DFT results

formula  symmetry  system  functional  remark  result
CdBr2  -  free-standing 2D crystal, 2L, θ = 0°, Br aligned over a deeper Br atom  rev-vdW-DF2  -  ionization potential 7.35 eV
YCu6O8Br  Fm-3m, cubic  -  DFT (r2SCAN)  -  field gradient Vzz (Br) 1.13 ×10²¹ V/m²; field gradient's asymmetry (Br) 0.86; quadrupole coupling size (Br) 8.44 MHz; highest NQR line (Br) 4.71 MHz; field gradient Vzz (O) -12.3 ×10²¹ V/m²; field gradient's asymmetry (O) 0.27
Mg3Cu2Ga9  Immm, orthorhombic  -  DFT (r2SCAN)  -  field gradient Vzz (Cu) 1.10 ×10²¹ V/m²; field gradient's asymmetry (Cu) 0.34; quadrupole coupling size (Cu) 5.83 MHz; highest NQR line (Cu) 2.97 MHz
Rb3GaSe3  C2/m, monoclinic  -  r2SCAN+rVV10  -  electron mass (at 16° from [101]) 0.26 m_e; electron mass (along b) 0.29 m_e; electron mass (at 9° from [10−1]) 0.35 m_e
NbIrP  P-62m, hexagonal  -  DFT (r2SCAN)  -  calculated band gap with spin-orbit coupling 0.00 eV
NiCoMnMo4B7N7SeS7Br3Cl3  P3, trigonal  -  r2SCAN+rVV10  the magnetic order is undecided  net moment 0.00 μB per atom
alpha-quartz SiO2  P3221  C on O's site next to P on Si's site  DFT (r2SCAN)  -  binding energy (positive if they attract) (C_O(-1) + P_Si(+1) → C_O–P_Si(0)) 2.52 eV
In2Al4As5Sb  P3m1, trigonal  (0001)-plane biaxial strain: +1%, cell clamped out of plane  MACE-MPA-0+D3(BJ) (machine-learned potential)  -  energy relative to the unstrained cell 2.496 meV/atom; mean in-plane stress, positive in tension 1.523 GPa
LaNiIn  P-62m, hexagonal  -  DFT (r2SCAN)  -  highest phonon frequency 195 cm-1; mean phonon frequency 103 cm-1; Debye temperature of the mean phonon frequency 197 K; widest phonon gap 24 cm-1; zero point energy 19.1 meV/atom; isochoric specific heat at 298 K 0.234 J/(g K)
Sr3DyRhO6  R-3c  at 600 K  DFT (r2SCAN)  -  frequency below which heat is carried in 100 nm grains (50%) 76 cm-1; frequency below which heat is carried in 100 nm grains (90%) 202 cm-1
C14H20CoCuN4O12  P-1, triclinic  -  hybrid DFT (HSE06)  -  calculated least direct gap 2.52 eV
Sc4Zr3O12  P-1, triclinic  temperature: 300, mass of: Sc, mass: 91.2  Boltzmann equation in the hybrid HSE06, with Sc's mass set to 91.2  -  share of the lattice thermal conductivity that is tunnelling between modes at 300 K by the Boltzmann equation in HSE06, with one element's mass changed 27.24 %; share of the heat-carrying phonons' scattering that is by four-phonon collisions at 300 K by the Boltzmann equation in HSE06, with one element's mass changed 13.1 %; free path beyond which half of the heat is carried at 300 K by the Boltzmann equation in HSE06, with one element's mass changed 42.3 nm; lattice thermal conductivity along a at 300 K by the Boltzmann equation in HSE06, with one element's mass changed 2.99 W/(m K); lattice thermal conductivity along b at 300 K by the Boltzmann equation in HSE06, with one element's mass changed 3.36 W/(m K); lattice thermal conductivity along c at 300 K by the Boltzmann equation in HSE06, with one element's mass changed 3.11 W/(m K)
Ni3CoSe2S2  Cmm2, orthorhombic  -  r2SCAN+SOC  -  orbital moments (spins along b, S) 0.001 μB
Fe2Co5SiB2  P4/mbm, tetragonal  -  DFT (r2SCAN)  -  states at the Fermi level per eV per atom of its element (Fe 3d) 0.21; states at the Fermi level per eV per atom of its element (Co 3d) 0.29; states at the Fermi level per eV per atom of its element (Si 3p) 0.14; states at the Fermi level per eV per atom of its element (B 2p) 0.17
NaSn5  P-421m, tetragonal  -  DFT (r2SCAN)  -  absorption of a small sphere in water (400 to 700 nm) 12 μm²/μm³; absorption of a small sphere in water (700 to 1350 nm) 5.3 μm²/μm³
P-6m2 WN(10-10) on Cmce LaOS(201)  -  -  r2SCAN+rVV10 with HSE06 band edges  this method failed a lab check: a barrier's change between two metals on one substrate  electron barrier 1.51 eV; hole barrier 1.01 eV
Sr2GaSbTe5  Cmc21, orthorhombic  -  r2SCAN+rVV10  -  electron density of states mass 0.21 m_e; effective density of conduction states at 300 K 2.4e+18 per cm³; distance to the next conduction band 0.59 eV; hole mass 0.40 m_e; hole density of states mass 0.72 m_e; effective density of valence states at 300 K 1.5e+19 per cm³
Ca2N2S  C2/c, monoclinic  -  hybrid DFT (HSE06)  doubtful: it includes the strain energy of another functional's geometry  energy of formation -1.10 eV per atom
BaNi4As3  P4/mmm, tetragonal  -  DFT (r2SCAN)  -  quadrupole coupling size (Ni) 5.08 MHz; highest NQR line (Ni) 2.57 MHz
Mn5Ga  Cmmm, orthorhombic  (041) surface  DFT (r2SCAN)  -  surface energy 1.71 J/m²
antiperovskite Li3OBr  Pm-3m, cubic  -  r2SCAN shifted to the HSE06 gap  -  refractive index at long wavelengths 1.81; electronic permittivity 3.27; refractive index at 589 nm 1.84; Abbe number 39; onset of direct absorption at 1 per μm 5.89 eV; calculated onset above band gap 0.01 eV
hexagonal Sr (10-11)/β-SiB3 (010)  -  -  r2SCAN+rVV10  -  shortest distance across 2.70 Å; interface dipole -2.73 eV
Al9Si2O16(BO3)  Cm, monoclinic  -  DFT (r2SCAN)  -  elastic constant (C46) 5.7 GPa
In3AsSe3  Cm, monoclinic  -  r2SCAN+rVV10  -  lattice thermal conductivity in its best direction at 300 K by the Boltzmann equation in r2SCAN 3.46 W/(m K)